* Ba3P6O6N8 [P-3, No. 147], Si at the N position (Si_N), site 6g at 0.02 0.33 0.4: r2SCAN with HSE06 band edges PL FWHM (300 K, hole capture, initial charge -1) 0.62 eV
* glassy Te-Ge-Sb (32 at.% Ge and 27 at.% Sb, balance Te): r2SCAN+rVV10 (remark: a learned potential made the glass; its conductivities tend to be high) Cahill–Pohl κ_min at 300 K 0.29 W m-1 K-1, high-T Cahill-Watson-Pohl minimum thermal conductivity 0.30 W m-1 K-1, v_L 2.53 km/s, shear wave speed 1.40 km/s
* Mo5Ge3C [P63/mcm, No. 193]: HSE06 average DOS within approximately ±0.4 eV of the Fermi level 0.521 states/eV per atom
* AgBiVO5 [C2/c, No. 15]: r2SCAN principal component of the electric field gradient at the silver site 11.3 ×10²¹ V/m², η of the EFG at Ag 0.90, principal component of the electric field gradient at the bismuth site -34.3 ×10²¹ V/m², η of the EFG at Bi 0.11, absolute value of eQV_zz/h at the bismuth nucleus 350 MHz, highest pure quadrupole resonance frequency of bismuth 58.2 MHz
* Sb2TeS2 [R3m, No. 160]: r2SCAN ε_elec from r2SCAN 23.77
* SrAuZn2Ga [I4mm, No. 107]: r2SCAN (remark: metallic, and in good metals electrons carry most of the heat) ratio of bulk to shear moduli (K/G) 2.89, longitudinal elastic wave velocity (v_l) 3.57 km/s, shear wave velocity 1.74 km/s, mean sound velocity v_m 1.95 km/s, Debye temperature θ_D 212 K, κ_min 0.52 W m-1 K-1
* MgO [Fm-3m], N on O's site next to a vacancy of O: r2SCAN metastable (4+/3+) CTL above the VBM -1.07 eV, metastable (3+/2+) CTL above the VBM -0.51 eV
* RhF4 [P21/c, No. 14]: r2SCAN+rVV10 hull distance 40 meV atom⁻¹, atomization energy per atom 3.50 eV per atom, density ρ 4.95 g/cm^3
* Rh2TiIn [Fm-3m]: r2SCAN Rh-4d N(E_F) per eV per Rh atom 0.91, Ti-3d N(E_F) per eV per Ti atom 0.94, In-5s N(E_F) per eV per In atom 0.015, In-5p N(E_F) per eV per In atom 0.38
* V3S [I-42m], (101) surface, ending in half a plane of S over V: r2SCAN average surface energy of the two slab faces 2.08 J/m^2, average isotropic surface stress (positive = tensile) 3.1 N/m
* Na2CaThSe4 [P2/m, No. 10]: r2SCAN+rVV10 principal component of the electric field gradient at the calcium site 0.71 ×10²¹ V/m², η of the EFG at Ca 0.23, absolute value of eQV_zz/h at the calcium nucleus 0.705 MHz, highest pure quadrupole resonance frequency of calcium 0.150 MHz, principal component of the electric field gradient at the thorium site -14.0 ×10²¹ V/m², η of the EFG at Th 0.83
* KNaZnCl4 [P21/m, No. 11]: r2SCAN+rVV10 principal component of the electric field gradient at the potassium site -1.14 ×10²¹ V/m², η of the EFG at K 0.29, absolute value of eQV_zz/h at the potassium nucleus 1.67 MHz, highest pure quadrupole resonance frequency of potassium 0.845 MHz, principal component of the electric field gradient at the sodium site -0.42 ×10²¹ V/m², η of the EFG at Na 0.93